Simulation summary

Within time-dependent r2SCAN, ZrSiPo (P4/nmm) is found to have a main EELS peak energy (TDDFT) of 17.5 eV.